KRu11O44(BrO3) (space group #1)
functional: optB86b-vdW
magnetic moment: 0.00 μB per formula unit

Ti3RuPd2 (space group #123)
functional: r2SCAN
magnetic moment: 0.00 μB/formula unit

CoPt5 (space group #65)
functional: LDA
magnetic moment: 3.11 μB/formula unit

ThCu2As2 (space group #164)
functional: r2SCAN
net magnetic moment: 0.00 μB/formula unit

BaSrTa2O6 (space group Fm-3m)
functional: r2SCAN
net moment: 0.00 μB/formula unit

Li2GdAu4 (space group #139)
functional: r2SCAN
M_tot per f.u.: 7.39 μ_B

KSrCu2F8 (space group I-4)
functional: r2SCAN
total spin moment per formula unit: 1.00 μB

InBi3 (space group #229)
functional: r²SCAN+rVV10
net magnetic moment: 0.00 μB per formula unit

FeRh5In4 (space group #123)
functional: r2SCAN
total magnetic moment: 0.00 μB/formula unit

CaCo(TeO3)2 (space group #14)
functional: PBE+U
magnetic moment per formula unit: 0.00 μB

Na6OsO6 (space group R-3)
functional: r2SCAN
net moment per formula unit: 0.00 μB

Gd6TeO12 (space group R-3)
functional: HISS
remark: other calculations of this phase find no net moment
net moment: 42.00 μB/formula unit